trigonal Hf4V2CN (P-3m1, No. 164); MACE-MPA-0 (machine-learned potential); cell volume (8 atoms) 126.6 Å³
trigonal Mo4As7P (P3m1, No. 156); PBEsol; unit cell volume 217.7 Å³; number of formula units Z 1; volume per atom 18.14 Å³